compound & space group & functional & result \\
\hline
Ag$_{3}$Ni$_{2}$O$_{4}$ & P6$_{3}$/mmc & r2SCAN & mean field temperature 177 K; Curie Weiss temperature 176 K; magnon bandwidth 172 meV \\
Ag$_{2}$PtF$_{8}$ & C2/m & r2SCAN & mean field temperature 99 K; Curie Weiss temperature -101 K \\